Simulation summary

r2SCAN+D3(BJ) gives Hf3PtS8 (space group P-3m1, No. 164) a volume of the unit cell (Z = 1) of 255.6 Å³.